Simulation summary

According to r²SCAN, ZnNi2Ti3 (space group P4/mmm) has a near-Fermi-level density of states (DOS, window half-width ≈ 0.2 eV) of 1.252 states/eV per atom.
At the PBEsol level, V3S5Se (space group P3m1) shows a near-Fermi-level density of states (DOS, window half-width ≈ 0.2 eV) of 0.584 states/eV per atom, a spin polarization ratio near the Fermi energy of -32.37 % and a largest single-site spin moment (m_max) of 0.818 Bohr magnetons.
According to PBEsol, AlAg3Co4 (space group Cm) (spin polarisation off) has a near-Fermi-level density of states (DOS, window half-width ≈ 0.2 eV) of 1.425 states/eV per atom and a ΔE vs. the FM-initialized calculation of 125.9 meV per Co atom.
At the MS-B86bl level, RuV2 (space group P-3m1) shows a near-Fermi-level density of states (DOS, window half-width ≈ 0.2 eV) of 0.529 states/eV per atom.
At the optB86b-vdW level, Al5Rh3Pt2 (space group P4/mmm) shows a near-Fermi-level density of states (DOS, window half-width ≈ 0.2 eV) of 0.416 states/eV per atom.
At the HSE06 level, ZrSeTe (space group P3m1) ((0001) biaxial strain, ε_∥ = +2.4%, ε_⊥ = 0) shows a near-Fermi-level density of states (DOS, window half-width ≈ 0.2 eV) of 0.105 states/eV per atom.
At the HSE06 level, NiPdSi (space group P4/nmm) (keeping the PdNiGe lattice) shows a near-Fermi-level density of states (DOS, window half-width ≈ 0.2 eV) of 0.120 states/eV per atom.
At the HISS level, TaW4Ru4 (space group I4/mmm) shows a near-Fermi-level density of states (DOS, window half-width ≈ 0.2 eV) of 0.409 states/eV per atom.
At the LDA level, Mn5Ta4Ti (space group P4/mmm) shows a near-Fermi-level density of states (DOS, window half-width ≈ 0.2 eV) of 0.623 states/eV per atom.
At the r²SCAN level, Si5C (space group P3m1) shows a near-Fermi-level density of states (DOS, window half-width ≈ 0.2 eV) of 0.067 states/eV per atom.
At the HSE06 level, AlPd2 (space group P63/mmc) (keeping the Pd2Pb lattice) shows a near-Fermi-level density of states (DOS, window half-width ≈ 0.2 eV) of 0.313 states/eV per atom.
According to PBEsol, Sn2Si3 (space group Imm2) (at 3 GPa) has a near-Fermi-level density of states (DOS, window half-width ≈ 0.2 eV) of 0.082 states/eV per atom.
According to optB88-vdW, fluorite-type LuH2 (space group Fm-3m) (+1.5% shear strain between [001] and [110]) has a near-Fermi-level density of states (DOS, window half-width ≈ 0.2 eV) of 0.197 states/eV per atom, an avg. Fermi velocity v_F of 7.049 10⁵ m/s, a total energy per atom referenced to zero strain of 0.593 meV atom⁻¹ and a shear stress of 1.190 GPa.
According to PBEsol, Sn3Pd7 (space group C2/m) (ε_biax = +1% in the (001) plane) has a near-Fermi-level density of states (DOS, window half-width ≈ 0.2 eV) of 0.407 states/eV per atom, a total energy per atom referenced to zero strain of 2.430 meV atom⁻¹ and an avg. in-plane stress (+ = tension) of 2.221 GPa.
According to LDA, Ni4Ta3 (space group I4/mmm) (+2% strain applied along the [100] axis) has a near-Fermi-level density of states (DOS, window half-width ≈ 0.2 eV) of 0.533 states/eV per atom.
At the SCAN+rVV10 level, InCu2Zr5 (space group I4/mmm) shows a near-Fermi-level density of states (DOS, window half-width ≈ 0.2 eV) of 0.824 states/eV per atom.
At the SOGGA level, FeRuPtAu5 (space group Pmm2) shows a near-Fermi-level density of states (DOS, window half-width ≈ 0.2 eV) of 0.719 states/eV per atom, a spin polarization ratio near the Fermi energy of -1.28 % and a largest single-site spin moment (m_max) of 3.002 Bohr magnetons.
At the r²SCAN level, Ni2Au7 (space group P-31m) (-1% strain applied along the [1-100] axis) shows a near-Fermi-level density of states (DOS, window half-width ≈ 0.2 eV) of 0.589 states/eV per atom, a total energy per atom referenced to zero strain of 0.448 meV atom⁻¹ and a uniaxial normal stress (compression negative) of -0.860 GPa.
At the HSE06 level, AuNi2ZnN (space group P4/mmm) (keeping the MgNi2AuN lattice) shows a near-Fermi-level density of states (DOS, window half-width ≈ 0.2 eV) of 0.225 states/eV per atom, a spin polarization ratio near the Fermi energy of -33.13 % and a largest single-site spin moment (m_max) of 0.473 Bohr magnetons.
At the HSE06 level, a (001)-oriented surface of NbTaSc2Ge2 (space group P-4m2) (14.7 Å thin film) shows a near-Fermi-level density of states (DOS, window half-width ≈ 0.2 eV) of 0.721 states/eV per atom.
At the PBEsol level, NaMoCl6 (space group R-3) shows a near-Fermi-level density of states (DOS, window half-width ≈ 0.2 eV) of 0.674 states/eV per atom, a spin polarization ratio near the Fermi energy of 99.42 % and a largest single-site spin moment (m_max) of 0.730 Bohr magnetons.
According to HSE12, CoCuNb (space group P63/mmc) has a near-Fermi-level density of states (DOS, window half-width ≈ 0.2 eV) of 0.514 states/eV per atom.
At the r²SCAN+SOC level, Ga2AuLa (space group R-3m) shows a near-Fermi-level density of states (DOS, window half-width ≈ 0.2 eV) of 0.427 states/eV per atom and an avg. Fermi velocity v_F of 5.948 10⁵ m/s.
According to optB88-vdW, CrB (space group Cmcm) ([001]–[100] shear strain: +1.5%) has a near-Fermi-level density of states (DOS, window half-width ≈ 0.2 eV) of 0.661 states/eV per atom and an avg. Fermi velocity v_F of 3.405 10⁵ m/s.